{"compound": "ScHf2Zn2", "space_group": "Cmcm", "method": "r²SCAN", "partial DOS of Sc 3d states at EF per eV and Sc atom": 0.90, "partial DOS of Hf 5d states at EF per eV and Hf atom": 0.70, "partial DOS of Zn 3d states at EF per eV and Zn atom": 0.013}
{"compound": "ErZrCo2", "space_group": "Fm-3m", "system": "(110) plane strained biaxially by +1.5%", "method": "HISS", "theoretical band gap Eg [eV]": 0.00}
{"compound": "Co2Ir", "space_group": "P6/mmm", "method": "r²SCAN", "enthalpy of formation [eV per atom]": 0.04}
{"compound": "GaSiO3", "space_group": "P-31m", "method": "M05", "theoretical band gap Eg [eV]": 6.12}
{"compound": "FeCo4Pt6Mn", "space_group": "Pmm2", "method": "SevenNet-l3i5 (machine-learned potential)", "V/N [A^3/atom]": 13.6}
{"compound": "YMgCu2Si2", "space_group": "P-3m1", "method": "r²SCAN", "imaginary part of the interband dielectric function at 0.5 eV": 33, "imaginary part of the interband dielectric function at 0.75 eV": 18, "imaginary part of the interband dielectric function at 1 eV": 13, "imaginary part of the interband dielectric function at 1.25 eV": 13, "imaginary part of the interband dielectric function at 1.5 eV": 15, "imaginary part of the interband dielectric function at 2 eV": 15}
{"compound": "TmAcWO6", "space_group": "P312", "system": "thulium-on-tungsten antisite (Tm_W)", "method": "r2SCAN with HSE06 band edges", "FWHM at 300 K of the luminescence from electron capture by a centre of charge -2 [eV]": 0.62}
{"compound": "Y2PdGe", "space_group": "Amm2", "method": "MACE-MPA-0 (machine-learned potential)", "lowest zone-centre optic mode frequency (negative when imaginary) [cm^-1]": 93.18}
{"compound": "InGaSb2(112) [zincblende (110)] with a ZnSnSb2(110) overlayer, lattice match 2", "method": "r2SCAN+rVV10 with dielectric-dependent hybrid r2SCAN band edges", "remark": "not checked against measurements", "valence band step from InGaSb2 to ZnSnSb2 [eV]": -0.04, "conduction band step from InGaSb2 to ZnSnSb2 [eV]": 0.23}
{"compound": "LaSnSbO6", "space_group": "P312", "system": "at T = 300 K", "method": "r²SCAN", "single-grain lattice thermal conductivity κl (a axis, 100 nm grain) [W/m-K]": 6.3, "b-axis lattice thermal conductivity of a single 100 nm grain [W/m-K]": 6.3, "lattice thermal conductivity along the c axis within a single 100 nm grain [W/m-K]": 4.5}
{"compound": "Ba3TiFe2O9", "space_group": "P-3m1", "system": "neutral Li interstitial, 30-atom cell", "method": "SCAN+rVV10", "total spin magnetic moment of the cell [μ_B]": 17, "maximum local spin moment [μ_B]": 3.570}
{"compound": "Sr2Nb2O7(010) with a KTaO3(110) overlayer", "method": "r2SCAN+rVV10", "work per unit area to separate the interface into two free surfaces [J/m^2]": 0.953, "shortest film–substrate distance [Å]": 2.43, "interfacial dipole energy [eV]": -0.131}